Formula	Space group	System	Method	Remark	Result
GeBrCl4	P-3	gap: HSE06, wavelength: 589, thickness: 500	r2SCAN meta-GGA	-	computed Kane energy EP of the lowest direct interband transition 0.00 eV
SnSe2	P42/nmc	-	r2SCAN+rVV10	-	computed Kane energy EP of the lowest direct interband transition 2.43 eV; computed absorption onset relative to the band gap 0.17 eV
Na2AuSb	No. 63	-	r2SCAN+rVV10	-	computed Kane energy EP of the lowest direct interband transition 0.82 eV; computed absorption onset relative to the band gap 0.38 eV
NaReO4 (sodium perrhenate)	No. 88	gap: G0W0, wavelength: 589, thickness: 500	r2SCAN meta-GGA	-	computed Kane energy EP of the lowest direct interband transition 0.00 eV
ilmenite-type CuVO3	No. 148	gap: HSE06, wavelength: 589, thickness: 500	r2SCAN meta-GGA	-	computed Kane energy EP of the lowest direct interband transition 0.07 eV
Li4SrSb2	No. 166	-	r2SCAN+rVV10	-	computed Kane energy EP of the lowest direct interband transition 0.35 eV
K2HgSiS4	No. 82	gap: HSE06, wavelength: 1064, thickness: 500	DFT (PBE)	-	computed Kane energy EP of the lowest direct interband transition 1.12 eV
cubic boron arsenide	-	gap: HSE06, wavelength: 589, thickness: 500	r2SCAN meta-GGA	-	computed Kane energy EP of the lowest direct interband transition 12.69 eV
Sn2BrF3	P213	-	r2SCAN meta-GGA	-	computed Kane energy EP of the lowest direct interband transition 1.80 eV
Pm2O3	C2/m	gap: HSE06, wavelength: 589, thickness: 500	DFT (PBE)	4f levels left out	computed Kane energy EP of the lowest direct interband transition 0.02 eV
monoclinic indium monoselenide	-	-	r2SCAN meta-GGA	-	computed Kane energy EP of the lowest direct interband transition 2.86 eV; computed absorption onset relative to the band gap 0.40 eV
Mg2ZnBN3	No. 194	-	r2SCAN+rVV10	-	computed Kane energy EP of the lowest direct interband transition 2.34 eV
wurtzite ZnTe	P63mc	-	r2SCAN+rVV10	-	computed Kane energy EP of the lowest direct interband transition 9.20 eV; computed absorption onset relative to the band gap 0.10 eV
orthorhombic indium monosulfide	No. 58	-	r2SCAN+rVV10	-	computed Kane energy EP of the lowest direct interband transition 4.13 eV; computed absorption onset relative to the band gap 0.60 eV
GaGeP	No. 31	gap: HSE06, wavelength: 589, thickness: 500	r2SCAN meta-GGA	-	computed Kane energy EP of the lowest direct interband transition 0.00 eV
SiC (silicon carbide)	No. 166	-	r2SCAN+rVV10	-	computed Kane energy EP of the lowest direct interband transition 4.69 eV
InGa2Se3	No. 12	-	r2SCAN meta-GGA	-	computed Kane energy EP of the lowest direct interband transition 1.98 eV; computed absorption onset relative to the band gap 0.52 eV